[r2SCAN+rVV10 with HSE06 band edges] TaI2Cl3 (P-1), W on Ta's site, in equilibrium with the phases into which the crystal would decompose: formation energy in the +1 charge state with the Fermi level at the valence band maximum = 0.74 eV, formation energy in the 0 charge state with the Fermi level at the valence band maximum = 1.50 eV, formation energy in the -1 charge state with the Fermi level at the valence band maximum = 3.54 eV
[r2SCAN, against HSE06's band edges] orthorhombic BaSiO3, Al-for-Si substitution: donor ionization energy = 5.58 eV
[HSE06 hybrid DFT] Sr5Ge2P6 (Pbam), (110) surface plane, outermost layer Sr, subsurface P, Sr and GeP, from the bulk band edges: surface electron affinity (EA) = 1.53 eV
[r2SCAN meta-GGA] Ba2AuGe (Cmcm): closest Ge–Ge contact distance = 2.69 angstrom, d_NN(Ba–Au) = 3.25 angstrom
[r2SCAN+rVV10] Rb3TaPo3Se (R3m): formation energy from the elements = -0.85 eV atom⁻¹
[r2SCAN+rVV10] Pr(NO3)(OH)2 (P21): d_NN(H–O) = 0.97 angstrom, d_NN(N–O) = 1.22 angstrom, d_NN(Pr–O) = 2.45 angstrom
[HSE06 hybrid DFT] Al4P3As (P-4m2): bulk modulus K = 87 GPa
[PBEsol + SOC] TiW3 (Fm-3m): energy below which phonons contribute half of the electrical resistivity at 77 K = 18 meV
[r2SCAN+rVV10 with HSE06 band edges] Ag2HgGeTe2S2 (C2), Ni-for-Ge substitution (remark: further charges may be stable): transition level ε(0/-1) measured from the VBM = 0.53 eV, transition level ε(0/-1) measured down from the CBM = 0.33 eV, transition level ε(-1/-2) measured from the VBM = 0.86 eV, transition level ε(-1/-2) measured down from the CBM = 0.00 eV
[r2SCAN+U] Bi2Cr3O8 (P6_3mc): electric field gradient V_zz at Cr = 3.78 ×10²¹ V/m², (V_xx − V_yy)/V_zz at the Cr site = 0.98, magnitude of C_Q(Cr) = 13.7 MHz, Cr NQR frequency ν_NQR (highest line) = 7.88 MHz
[r2SCAN meta-GGA] Ba6Sc2W3O18 (R-3m), evaluated at temperature T = 300 K: lattice contribution to the thermal conductivity = 3.4 W m-1 K-1, κ_lat without phonon-isotope scattering = 3.4 W m-1 K-1, lattice contribution to the thermal conductivity with 100 nm grains = 2.6 W m-1 K-1, phononic thermal diffusivity = 1.4 mm²/s, C_V/V = 2.37 MJ/(m³ K), heat-capacity-weighted anharmonic phonon linewidth as a percentage of frequency = 2.1
[r2SCAN meta-GGA] monoclinic CsHSO4, (001) surface plane, outermost layer H, subsurface O: mean of the two principal surface stresses (tension positive) = 0.3 N/m
[r2SCAN meta-GGA] Sr2Ca(PO4)2 (R-3m): formation energy from the elements = -3.14 eV atom⁻¹
[r2SCAN meta-GGA] La3Ir8In (R3m): indium 5s occupation number per atom = 1.2, mean energy of the filled indium 5s states measured from the Fermi level = -5.80 eV, indium 5p occupation number per atom = 1.9, mean energy of the filled indium 5p states measured from the Fermi level = -3.87 eV
[r2SCAN meta-GGA] V6AuGa (C2/m): net μ_spin (SOC) = 0.52 μB per formula unit
[r2SCAN meta-GGA] TaGa2 (Cmcm): electric field gradient V_zz at Ta = -12.7 ×10²¹ V/m², (V_xx − V_yy)/V_zz at the Ta site = 0.81, magnitude of C_Q(Ta) = 975 MHz, Ta NQR frequency ν_NQR (highest line) = 194 MHz
[r2SCAN+rVV10] La3MgO (Pmmm): average Bader volume of La = 30.0 Å^3, average Bader volume of Mg = 33.0 Å^3, average Bader volume of O = 12.5 Å^3
[r2SCAN meta-GGA] BaCuO2 (Cmcm): convex hull distance ΔE_hull = 0.0 meV atom⁻¹, cohesive energy = 4.77 eV atom⁻¹, mass density = 5.87 g/cc
[HSE06 + SOC] Y3Pd2Si3 (Cmcm), electrons: thermopower at 300 K for a doping level of 1e+18 cm⁻³ = 3 μV K⁻¹, thermopower at 300 K for a doping level of 1e+19 cm⁻³ = 3 μV K⁻¹, thermopower at 300 K for a doping level of 1e+20 cm⁻³ = 3 μV K⁻¹
[HSE06 hybrid DFT] weberite-type Cd2Sb2O7: theoretical band gap = 2.53 eV
[HSE06 hybrid DFT] Ba2YTiO6 (Fm-3m): theoretical E_g (one spin channel) = 5.14 eV
[HSE06 + SOC] Al0.9375Ga0.0625P/GaP on GaP(110): CBO (GaP relative to Al0.9375Ga0.0625P) = 0.568 eV, VBO (Al0.9375Ga0.0625P relative to GaP) = -0.541 eV, theoretical band gap of Al0.9375Ga0.0625P = 2.192 eV, theoretical band gap of GaP = 2.218 eV
[r2SCAN meta-GGA] HfTi4N (C2/c), (10-1) surface: vacuum work function = 3.47 eV
[r2SCAN meta-GGA] CaYbNBr (R3m): bromine 4p occupation number per atom = 5.5, normalized first moment of the occupied Br 4p projected density of states about the VBM = -6.47 eV
[r2SCAN+U and HSE06] NiTi3Sn2(PO4)6 (R3): electronic dielectric constant = 3.46, phonon contribution to the static permittivity = 8.98, real part of the refractive index = 1.86, n_max − n_min = 0.033, sub-gap reflectivity R = 0.090, electronic polarisability = 50.2 Å³ per formula unit
[r2SCAN meta-GGA] Pt3HgIn2 (P4/mmm), +1.5% biaxial strain parallel to (001): theoretical band gap = 0.00 eV
[GGA-PBEsol] α″-Fe8N: bulk resistivity at room temperature = 30.0 μΩ cm [measured: Fe8N (α''-martensite, bct, I4/mmm): resistivity 30 μΩ cm (film)]
[r2SCAN+rVV10] CaCO3(21-34)/SiC(110) (F-43m) junction: work of separation = 1.11 J/m^2, minimum atom–atom distance between film and substrate = 1.75 angstrom, interfacial dipole shift = -1.19 eV
[r2SCAN meta-GGA] Sr2Ni3 (P-3m1): elastic modulus C33 = 56.11 GPa, elastic modulus C44 = 4.91 GPa, Poisson's ratio ν_H in the Hill approximation = 0.305
[r2SCAN meta-GGA] Bi4Ta2O11 (P-1): r2SCAN high-frequency relative permittivity = 5.74
[r2SCAN meta-GGA] CaCu2Ge2 (I4/mmm): ρλ along the worst axis = 14.6 ×10⁻¹⁶ Ω m²
[PBEsol+DMFT at 600 K with a fixed double counting, paramagnetic] Co5AlSi2 (Immm), double counting: fixed, bands: pbesol, kelvin: 600: band gap of the paramagnetic state from DMFT = 0.0 eV, DFT+DMFT mass enhancement factor = 2.10, coefficient of the T-linear electronic heat capacity per formula unit in DMFT = 56.1 mJ/(mol K²), largest long-lived local moment of the paramagnet along a single axis from dynamical mean-field theory = 0.71 μ_B, largest instantaneous local magnetic moment along one axis from DMFT = 1.54 μ_B